* InGaZnO4 (space group R3m), As substituting for In, 1 in 4: DFT-HSE06 calculated max. energy gap near E_F 2.307 eV, calculated energy of the lowest unoccupied state relative to the highest occupied state 2.307 eV; vs experiment: undoped InGaZnO4 (R-3m): band gap = 3.5 eV (single crystal)
* Cd3Zn3Se5Te (space group Cm), Cd-site In (site 2 of 3), 1 out of 9: DFT-PBEsol calculated max. energy gap near E_F 0.550 eV, calculated energy of the lowest unoccupied state relative to the highest occupied state 0.000 eV
* Li2SnGeS4 (space group Cm): WC calculated max. energy gap near E_F 1.835 eV, calculated energy of the lowest unoccupied state relative to the highest occupied state 1.835 eV
* CuHg2GaS4 (space group I-4), Hg-site Al (site 1 of 2), 1 out of 8: DFT-HSE06 calculated max. energy gap near E_F 1.050 eV, calculated energy of the lowest unoccupied state relative to the highest occupied state 0.000 eV